HSE06 predicts that the O 1s core level of orthorhombic LaGaO3 (Pnma, No. 62) has a binding energy with respect to the top of the valence band of 526.36 eV.